Simulation summary

Formula & Symmetry & Functional & Remark & Total magnetic moment per formula unit [μB] \\
\hline
Cl2 Cs2 Pd1 Rb2 Te2 & Cmcm & r2SCAN+rVV10 & - & 0.00 \\
P$_{2}$O$_{5}$ (phosphoric anhydride) & C2 & DFT (r2SCAN) & - & 0.00 \\
SrCaIrGaO6 & Cm & rMS-RPBEl & another spin order may be lower & 1.98 \\
Ga2 Ir1 Re1 & Fm$\bar{3}$m & DFT (r2SCAN) & the magnetic order is undecided & 0.25 \\
Sr2CrReO6 & Fm-3m & revTPSS & doubtful & 1.0 \\
Ca8 Cd1 Tl2 & C2/m & DFT (r2SCAN) & - & 0.19 \\
Co5PtPdNi3 & Amm2 & hybrid DFT (HSE06) & another spin order may be lower & 13.27 \\
MgMn2Zn4O7 & R3m & HSE03 & not the ground state & 10.00 \\
GeTaS4 & P3m1 & r2SCAN+rVV10 & the magnetic order is undecided & 0.70 \\
Sc3Ni4Pd8In & I4/mmm & DFT (r2SCAN) & - & 1.80 \\
Fe2 Ge4 La1 Y1 & Pm & DFT (r2SCAN) & - & 0.00 \\
Cs4 Se1 Te3 Zr1 & Pnma & r2SCAN+rVV10 & - & 0.00 \\